First-principles data

Formula & Symmetry & System & Functional & Remark & Result \\
\hline
AgScS2 & P-3m1 & interstitial S & r2SCAN with HSE06 band edges & - & (2+/+) thermodynamic transition level above the valence band edge 0.08 eV; (2+/+) thermodynamic transition level below the conduction band edge 1.86 eV; (+/0) thermodynamic transition level above the valence band edge 0.35 eV; donor ionization energy (+/0) 1.59 eV; (0/2-) thermodynamic transition level above the valence band edge 1.76 eV; (0/2-) thermodynamic transition level below the conduction band edge 0.17 eV \\
cubic yttrium sesquioxide & Ia$\bar{3}$ & Si-on-Y substitution next to a Si-on-Y substitution (Si$_{Y}$–Si$_{Y}$) & PBE0 & the host may rearrange around Si_Y–Si_Y(0); the host may rearrange around Si_Y–Si_Y(-2) & (0/2-) thermodynamic transition level above the valence band edge 5.26 eV \\
corundum (aluminum(III) oxide) & - & O self-interstitial next to the O self-interstitial (O$_{i}$–O$_{i}$) & HSE06 & O_i–O_i(-4) may not be converged & (2-/4-) thermodynamic transition level above the valence band edge 4.62 eV; (2-/4-) thermodynamic transition level below the conduction band edge 3.48 eV \\
rutile SnO2 & P42/mnm & Ta on Sn's site next to a vacancy of O & r²SCAN & - & (3+/+) thermodynamic transition level above the valence band edge 1.31 eV \\